First-principles data

Calculations on CsVN2 (cesium vanadium nitride) (No. 227) with DFT-HSE06 yield a theoretical minimum direct band gap of 1.28 eV and a theoretical band gap with SOC of 1.25 eV.